Simulation summary

Crystal	Space group	Functional	Result
AlSc3C3	Pnma	DFT-r2SCAN	mean Bader charge (Sc) 1.70 e; mean Bader charge (Al) 2.28 e; mean Bader charge (C) -2.46 e
Heusler CrFe2Si	-	DFT-r2SCAN	mean Bader charge (Fe) -0.41 e; mean Bader charge (Cr) 0.80 e; mean Bader charge (Si) 0.01 e